Computed values

compound	symmetry	case	functional	remark	result
β-ZrSi	Cmcm	-	HSE06 with spin–orbit coupling	-	undoped conductivity over relaxation time (300 K) 290 ×10¹⁸ per Ω m s; undoped conductivity over relaxation time (600 K) 290 ×10¹⁸ per Ω m s; undoped conductivity over relaxation time (900 K) 290 ×10¹⁸ per Ω m s
CdPbSSe	R3m	on the lattice of MgPbSSe	PBEsol	doubtful	mean electronic relative permittivity 14.83; long-wavelength refractive index (mean over directions) 3.851
C28H24N8O10Zn	P-1	-	r2SCAN+rVV10 shifted to the HSE06 gap	-	refractive index at 589 nm (at 52° from c) 1.54; refractive index at 589 nm (at 38° from a) 1.96; refractive index at 589 nm (at 27° from b) 2.26
AlSn₄	-	(001) surface slab, about 13 Å thick, with In for the outermost Sn	PBEsol	-	mean distance to the nearest neighbour 2.838 Å; height between the outermost atoms 11.71 Å; distance from a replaced site to the nearest atom of the rest of the film 2.787 Å
GaTaF₆	Fm3̄m	hole carriers	HSE06 with spin–orbit coupling	-	highest power factor over relaxation time (300 K) 15 ×10¹⁰ W/(m K² s); highest power factor over relaxation time (600 K) 30 ×10¹⁰ W/(m K² s); highest power factor over relaxation time (900 K) 33 ×10¹⁰ W/(m K² s)
LaMnAgGe₂	I4̄m2	-	r²SCAN	-	states at the Fermi level per eV per atom of its element (La 5d) 0.57; states at the Fermi level per eV per atom of its element (La 4f) 0.085; states at the Fermi level per eV per atom of its element (Mn 3d) 0.47; states at the Fermi level per eV per atom of its element (Ag 4d) 0.074; states at the Fermi level per eV per atom of its element (Ge 4s) 0.034; states at the Fermi level per eV per atom of its element (Ge 4p) 0.23
Pd2Au3Al2	C2/m	-	r²SCAN	-	resistivity times mean free path along worst axis 13.6 ×10⁻¹⁶ Ω m²
Fe₅Pd	Cmmm	-	r²SCAN	-	density 8.52 g/cm³; energy above competing phases 29 meV/atom; cohesive energy 4.59 eV/atom; states at Fermi level 0.58 per eV per atom
Hf7TiO16	P1	-	r²SCAN	signs depend on the cell's orientation	piezoelectric strain coefficient (d11) 4.9 pC/N; piezoelectric strain coefficient (d12) -6.9 pC/N; piezoelectric strain coefficient (d13) -8.3 pC/N; piezoelectric strain coefficient (d14) -10.5 pC/N; piezoelectric strain coefficient (d15) 7.8 pC/N; piezoelectric strain coefficient (d16) 0.0 pC/N
rhombohedral YOF(011̄2) covered by cubic ZnS(111)A, coincidence cell 3	-	-	r2SCAN+rVV10 with HSE06 band edges	-	valence offset (film less substrate) 2.33 eV; conduction offset (film less substrate) -0.924 eV
Sr₂TcH₆	Fm3̄m	-	r²SCAN	-	electrons per atom (filled shells, Tc 4d) 6.4; electrons per atom (filled shells, H 1s) 1.4
Sc11Nb3O24	P1	interstitial Sc	r2SCAN with HSE06 band edges	-	unpaired electrons (charge +3) 0.00; unpaired electrons (charge +2) 1
YSi₃	I4/mmm	-	r²SCAN	-	reflectance (450 nm) 61 %; reflectance (550 nm) 61 %; reflectance (633 nm) 63 %; reflectance (650 nm) 63 %
MgAgSe₂O₆	C2/m	-	PBEsol	-	elastic Debye temperature 290.1 K
ordered BaW₀.₅Mo₀.₅O₄	I4̄	-	r²SCAN	signs depend on the cell's orientation	ions' part of the Pockels coefficient (r63) -0.07 pm/V; ions' part of the Pockels coefficient (r13) -0.02 pm/V; ions' part of the Pockels coefficient (r51) 0.00 pm/V; ions' part of the Pockels coefficient (r41) -0.01 pm/V
HfAs2O7	P21/c	Hf on As's site, site 4e at 0.28 0.69 0.57	r2SCAN with HSE06 band edges	-	emission width at 300 K (electron capture at charge 0) 0.74 eV
Pd(001) coating on K2NiF4-type Sr₂TiO₄(001)	-	-	r2SCAN+rVV10	-	spacing 2.38 Å
BaPbTi₂O₆(110)	I4mm	-	G0W0@r2SCAN, with the vacuum from r2SCAN	from the mean of two faces 2.3 eV apart; a learned potential puts a cut that couldn't be used 0.21 J/m² lower	surface ionisation energy by G0W0 at the most stable face 5.86 eV; surface electron affinity by G0W0 2.17 eV
AgPO₃	C2/m	on the lattice of AgAsO3	GW (G0W0@HSE06)	-	calculated smallest direct gap 2.825 eV
MgAg₂SbS₄	I4̄2m	-	r²SCAN	-	formation energy -0.5 eV/atom
C15 Laves phase CeIr₂	-	-	r²SCAN	-	density 15.97 g/cm³; energy above competing phases -96 meV/atom; cohesive energy 6.90 eV/atom
Y3Mg3Rh2Au	P-62m	-	r²SCAN	-	mean Bader charge (Y) 1.58 e; mean Bader charge (Mg) 1.39 e; mean Bader charge (Rh) -2.87 e; mean Bader charge (Au) -3.19 e
MgAl₂Te₄	I4̄2m	at 300 K	r2SCAN+rVV10	-	lattice thermal conductivity within one 100 nm grain (a) 5.7 W/(m K); lattice thermal conductivity within one 100 nm grain (b) 5.7 W/(m K); lattice thermal conductivity within one 100 nm grain (c) 2.0 W/(m K)
RbAgNpBr₆	P3̄1c	-	r2SCAN+rVV10	-	hole mass (in the ab plane) 6.2 m_e; hole mass (along c) 27 m_e